Computed values

B$_{2}$TeO$_{6}$ [P2$_{1}$/c] by DFT-r2SCAN -> effective mass of electrons 1.40 mₑ
TaPd2Se4 [Pnma] by r²SCAN+rVV10 -> volume 21.4 Å³ per atom
Sr$_{2}$PdTeO$_{6}$ [C2/m], sodium substituting for strontium, substitution level 1/6 by DFT-PBEsol (remark: doubtful: the moment doesn't fit the electron count, so bands are partly filled on this k-mesh) -> calculated largest eigenvalue gap in the neighborhood of the Fermi level 1.418 eV, calculated energy gap between occupied and unoccupied states 0.000 eV
RbAuGa$_{2}$Br$_{8}$ [P$\bar{3}$] by r²SCAN+rVV10 -> valence-band hole effective mass within the ab plane 4.2 mₑ, c-axis hole mass m$_{h}$,c 3.8 mₑ
Cu$_{2}$CoI$_{4}$ [Fmm2], biaxial ε$_{∥}$ = +1.5%, (001) plane by DFT-r2SCAN -> photon energy at which the absorption coefficient reaches 10 μm⁻¹ 1.295 eV, reflectance (589 nm) 14.96 %, index of refraction n for 589 nm light 2.082, extinction coefficient at 589 nm 0.542, index of refraction n for 193 nm light 2.540, extinction coefficient at 193 nm 1.113
ordered Mg$_{0.5}$Hg$_{0.5}$O [R$\bar{3}$m], hydrogen interstitial by DD-RSH-CAM (remark: further charges may be stable) -> (1+/0) thermodynamic transition level above the valence band edge 3.47 eV, (1+/0) thermodynamic transition level below the conduction band edge 0.83 eV
SnSe$_{3}$ [P2$_{1}$/m], T/K = 300 by r²SCAN+rVV10 -> wavenumber below which vibrational modes carry 50% of the heat current 32 cm-1, wavenumber below which vibrational modes carry 90% of the heat current 106 cm-1
O1-NiO2 [P-3m1], Ni vacancy, in equilibrium with the phases into which the crystal would decompose by r²SCAN+rVV10 with HSE06 band edges (remark: further charges may be stable) -> defect formation energy ΔH$_{D}$,q (q = +1, E$_{F}$ = E$_{V}$) 3.51 eV, defect formation energy ΔH$_{D}$,q (q = 0, E$_{F}$ = E$_{V}$) 4.62 eV, defect formation energy ΔH$_{D}$,q (q = -1, E$_{F}$ = E$_{V}$) 6.37 eV, defect formation energy ΔH$_{D}$,q (q = -2, E$_{F}$ = E$_{V}$) 8.51 eV